formula; space group; system; measured; functional; result
Th2N2Te; I4/mmm, No. 139; -; -; r2SCAN; "vibrational entropy (50 K) 22.5 J/(mol K); vibrational entropy (100 K) 59.0 J/(mol K); vibrational entropy (200 K) 113.5 J/(mol K); vibrational entropy (298 K) 153.5 J/(mol K); vibrational entropy (600 K) 232.5 J/(mol K); vibrational entropy (1000 K) 294.5 J/(mol K)"
Sr2CePaP4; P2/m, No. 10; -; -; r²SCAN+rVV10; "energy above hull 11 meV/atom; cohesive energy 5.17 eV/atom; states at Fermi level 0.41 per eV per atom; unenhanced Sommerfeld coefficient 7.68 mJ/(mol K²); density 5.27 g/cm³; formation energy with spin-orbit coupling -1.516 eV/atom"
Sr2IrAuC; P4/mmm, No. 123; -; -; r2SCAN; "energy above hull 25 meV/atom; cohesive energy 4.82 eV/atom; states at Fermi level 0.33 per eV per atom; unenhanced Sommerfeld coefficient 3.95 mJ/(mol K²); density 8.29 g/cm³; formation energy with spin-orbit coupling -0.458 eV/atom"
Cu3NbS2Te2; Cmm2, No. 35; -; -; PET-OMAD-S (machine-learned potential); "lowest optical phonon at the zone centre (negative if imaginary) 67.33 cm⁻¹; mean linear thermal expansion coefficient at 300 K 10.47 10⁻⁶/K; mean Grüneisen parameter at 300 K 0.704; heat capacity at constant pressure at 300 K 186.64 J/(mol K); entropy at 298.15 K 276.24 J/(mol K)"
La2Zn6In; P-3m1, No. 164; -; -; r2SCAN; "energy above hull 63 meV/atom; cohesive energy 2.49 eV/atom; states at Fermi level 0.54 per eV per atom; unenhanced Sommerfeld coefficient 11.52 mJ/(mol K²); density 7.10 g/cm³"
CaYMgAl; F-43m, No. 216; -; -; r2SCAN; "energy above hull 64 meV/atom; cohesive energy 3.10 eV/atom; states at Fermi level 0.41 per eV per atom; unenhanced Sommerfeld coefficient 3.84 mJ/(mol K²); density 2.86 g/cm³"
Y12Ga9Ge11; Amm2, No. 38; -; -; r2SCAN; "energy above hull 2 meV/atom; cohesive energy 4.48 eV/atom; states at Fermi level 0.28 per eV per atom; unenhanced Sommerfeld coefficient 21.4 mJ/(mol K²); density 6.21 g/cm³"
PdPt7Si4; I-42m, No. 121; -; -; PBEsol+DMFT; electronic heat capacity coefficient γ 6.74 mJ/(mol K²)
La2AgAu2; P4/mbm, No. 127; -; -; r2SCAN; "energy above hull 25 meV/atom; cohesive energy 4.23 eV/atom; states at Fermi level 0.84 per eV per atom; unenhanced Sommerfeld coefficient 9.85 mJ/(mol K²); density 9.92 g/cm³; formation energy with spin-orbit coupling -0.736 eV/atom"
Ta3W; P4/mmm; -; -; r2SCAN; "isochoric heat capacity (50 K) 36.4 J/(mol K); isochoric heat capacity (100 K) 74.0 J/(mol K); isochoric heat capacity (200 K) 92.0 J/(mol K); isochoric heat capacity (298 K) 96.4 J/(mol K); isochoric heat capacity (600 K) 98.8 J/(mol K); isochoric heat capacity (1000 K) 99.6 J/(mol K)"
YRh6Ge4; P-6m2, No. 187; -; -; r2SCAN; "energy above hull 0.0 meV/atom; cohesive energy 5.53 eV/atom; states at Fermi level 0.35 per eV per atom; unenhanced Sommerfeld coefficient 9.1 mJ/(mol K²); density 9.80 g/cm³"
La3Pd2; I4/mmm, No. 139; -; -; PBEsol+DMFT; electronic heat capacity coefficient γ 13.555 mJ/(mol K²)
La5Mg; P4/mmm, No. 123; -; -; r2SCAN; "energy above hull 1 meV/atom; cohesive energy 3.61 eV/atom; states at Fermi level 1.18 per eV per atom; unenhanced Sommerfeld coefficient 16.62 mJ/(mol K²); density 5.47 g/cm³"
Zr4Ru7As6; Im-3m; -; -; r2SCAN; "energy above hull 0.0 meV/atom; cohesive energy 5.72 eV/atom; states at Fermi level 0.48 per eV per atom; unenhanced Sommerfeld coefficient 19.2 mJ/(mol K²); density 9.39 g/cm³"
AgIrCl2F4; C2/m, No. 12; -; -; r2SCAN; "isochoric heat capacity (50 K) 56.8 J/(mol K); isochoric heat capacity (100 K) 104.0 J/(mol K); isochoric heat capacity (200 K) 152.8 J/(mol K); isochoric heat capacity (298 K) 173.6 J/(mol K); isochoric heat capacity (600 K) 192.0 J/(mol K); isochoric heat capacity (1000 K) 196.8 J/(mol K)"
LaCrGe3; P63/mmc, No. 194; -; -; r2SCAN; "vibrational entropy (50 K) 17.5 J/(mol K); vibrational entropy (100 K) 60.0 J/(mol K); vibrational entropy (200 K) 129.0 J/(mol K); vibrational entropy (298 K) 175.0 J/(mol K); vibrational entropy (600 K) 260.0 J/(mol K); vibrational entropy (1000 K) 323.0 J/(mol K)"
Hf5ZrRu4; P4/mmm, No. 123; -; -; r2SCAN; "energy above hull 23 meV/atom; cohesive energy 6.94 eV/atom; states at Fermi level 0.38 per eV per atom; unenhanced Sommerfeld coefficient 8.9 mJ/(mol K²); density 12.84 g/cm³; formation energy with spin-orbit coupling -0.682 eV/atom"
Ca4Ag5Ge3; Cm; -; -; r2SCAN; "energy above hull 14 meV/atom; cohesive energy 3.32 eV/atom; states at Fermi level 0.31 per eV per atom; unenhanced Sommerfeld coefficient 8.6 mJ/(mol K²); density 5.81 g/cm³"
MgPd2Pt; P4/mmm; -; -; r2SCAN; "energy above hull 4 meV/atom; cohesive energy 4.42 eV/atom; states at Fermi level 1.00 per eV per atom; unenhanced Sommerfeld coefficient 9.48 mJ/(mol K²); density 11.82 g/cm³; formation energy with spin-orbit coupling -0.508 eV/atom"
beta-diniobium carbide (Nb2C); -; at a pressure of 9 GPa; Nb2C (orthorhombic) at ambient pressure: Sommerfeld coefficient = 0.84 mJ/(mol K²) (low-temperature specific heat); PBEsol+DMFT; electronic heat capacity coefficient γ 2.580 mJ/(mol K²)
Co3Ga2Al2; R-3m, No. 166; -; -; PBEsol+DMFT; electronic heat capacity coefficient γ 19.824 mJ/(mol K²)
mullite-type Bi2Al4O9; -; -; -; r2SCAN; "isochoric heat capacity (50 K) 36 J/(mol K); isochoric heat capacity (100 K) 90 J/(mol K); isochoric heat capacity (200 K) 196 J/(mol K); isochoric heat capacity (298 K) 262 J/(mol K); isochoric heat capacity (600 K) 338 J/(mol K); isochoric heat capacity (1000 K) 360 J/(mol K)"
ScZr8; P6/mmm, No. 191; -; -; r2SCAN; "energy above hull 0.0 meV/atom; cohesive energy 5.53 eV/atom; states at Fermi level 0.51 per eV per atom; unenhanced Sommerfeld coefficient 10.89 mJ/(mol K²); density 6.19 g/cm³"
La2Cu4GaGe3; P-4m2, No. 115; -; -; r2SCAN; "energy above hull 13 meV/atom; cohesive energy 4.36 eV/atom; states at Fermi level 0.37 per eV per atom; unenhanced Sommerfeld coefficient 8.8 mJ/(mol K²); density 7.54 g/cm³"
In4Sb2S9; P-3c1, No. 165; -; -; r2SCAN; "isochoric heat capacity (50 K) 118 J/(mol K); isochoric heat capacity (100 K) 236 J/(mol K); isochoric heat capacity (200 K) 326 J/(mol K); isochoric heat capacity (298 K) 351 J/(mol K); isochoric heat capacity (600 K) 368 J/(mol K); isochoric heat capacity (1000 K) 372 J/(mol K)"
Ag2InTeSe4; I-4m2; -; -; r2SCAN; "energy above hull 65 meV/atom; cohesive energy 2.80 eV/atom; states at Fermi level 0.28 per eV per atom; unenhanced Sommerfeld coefficient 5.28 mJ/(mol K²); density 6.91 g/cm³; formation energy with spin-orbit coupling -0.234 eV/atom"
Li7SbO6; R3, No. 146; -; -; r2SCAN; "isochoric heat capacity (50 K) 14 J/(mol K); isochoric heat capacity (100 K) 64 J/(mol K); isochoric heat capacity (200 K) 179 J/(mol K); isochoric heat capacity (298 K) 248 J/(mol K); isochoric heat capacity (600 K) 318 J/(mol K); isochoric heat capacity (1000 K) 337 J/(mol K)"
TiAu2; I4/mmm; -; -; PBEsol+DMFT; electronic heat capacity coefficient γ 6.063 mJ/(mol K²)
Ni3Pd3Cd2; P-6m2, No. 187; periodic 1/1 multilayer; -; PBEsol+DMFT; electronic heat capacity coefficient γ 75.192 mJ/(mol K²)
Sc2FeAl3; R-3m, No. 166; -; -; r2SCAN; "energy above hull 7 meV/atom; cohesive energy 4.37 eV/atom; states at Fermi level 0.75 per eV per atom; unenhanced Sommerfeld coefficient 10.56 mJ/(mol K²); density 3.66 g/cm³"
ZrW2MoS8; Pmm2, No. 25; -; -; PBEsol+DMFT; electronic heat capacity coefficient γ 7.43 mJ/(mol K²)
Pd8Al2Se; C2/m; -; -; r2SCAN; "energy above hull 28 meV/atom; cohesive energy 4.39 eV/atom; states at Fermi level 0.39 per eV per atom; unenhanced Sommerfeld coefficient 10.1 mJ/(mol K²); density 9.76 g/cm³"